Crystal; Method; Remark; Result
MgCu2-type YNi2 (111) on TiSi2 (010) [Fddd]; r2SCAN+rVV10; -; "interface separation energy 3.61 J/m^2; shortest film–substrate distance 2.34 Å; Φ(YNi2) − Φ(TiSi2) -1.92 eV"
two-layer NbPdTe5; r2SCAN+rVV10; this method failed a lab check: work of separation; separation work 0.328 J/m^2
I-43m Pd16S7(110) on R-3m PdCoO2(0001); r2SCAN+rVV10; -; "interface separation energy 3.54 J/m^2; shortest film–substrate distance 2.22 Å; Φ(Pd16S7) − Φ(PdCoO2) 0.932 eV"
cubic CsCl (100) on orthorhombic CsPbBr3 (010); r2SCAN+rVV10; -; "interface separation energy 0.402 J/m^2; shortest film–substrate distance 2.81 Å; interface dipole potential step ΔV -0.606 eV"
I4/mmm Hf3Te2(001) on Pbca HfO2(010); r2SCAN+rVV10; this method failed a lab check: work of separation; interface separation energy 0.50 J/m^2
P4/mmm TiAlN2(001) [rock salt (100)] on Pn-3m Cu2O(110); r2SCAN+rVV10; this method failed a lab check: work of separation; interface separation energy 2.88 J/m^2
cubic BAs (110) on cubic RuSi (110); r2SCAN+rVV10; -; "interface separation energy 2.47 J/m^2; shortest film–substrate distance 1.99 Å; interface dipole potential step ΔV -0.556 eV"
Fm-3m TiN(100) on P-3m1 CaMg2N2(0001); r2SCAN+rVV10; this method failed a lab check: work of separation; interface separation energy 1.30 J/m^2
cubic InAs (110) on cubic LaAlO3 (110); r2SCAN+rVV10; -; "interface separation energy 0.57 J/m^2; shortest film–substrate distance 2.14 Å; interface dipole potential step ΔV 0.41 eV"
I4/mcm W5Si3(100) on 4H SiC(10-10); r2SCAN+rVV10; this method failed a lab check: work of separation; interface separation energy 2.59 J/m^2
monoclinic ZnAs2 (100) on cubic ZnSe (100); r2SCAN+rVV10; -; "interface separation energy 0.55 J/m^2; shortest film–substrate distance 2.41 Å; interface dipole potential step ΔV -0.67 eV"
tetragonal ZnSnP2 (110) on tetragonal InGaP2 (100) [zincblende (110)]; r2SCAN+rVV10; -; "interface separation work (W_sep) 1.88 J/m^2; shortest cross-interface distance d_min 2.35 Å; interfacial dipole shift -0.10 eV"
Pbam PbZrO3(100) on F-43m BAs(110); r2SCAN+rVV10; -; "interface separation energy 0.67 J/m^2; shortest film–substrate distance 1.40 Å; interface dipole potential step ΔV -1.17 eV"
I-42d CuGaSe2(110) on P21/m ZrSe3(001); r2SCAN+rVV10; -; "interface separation energy 0.25 J/m^2; shortest film–substrate distance 2.86 Å; interface dipole potential step ΔV -0.08 eV"
body-centered cubic Mo (110) on cubic Ar (110); r2SCAN+rVV10; this method failed a lab check: work of separation; interface separation energy 0.145 J/m^2
Cu (111)/VC (001) (rock salt structure); r2SCAN+rVV10; -; "work of interfacial separation per unit area 2.45 J/m^2; work of adhesion W_ad (at most 2γ_metal) 2.45 J/m^2; θ_c 71 degrees; interfacial spacing d 1.99 Å"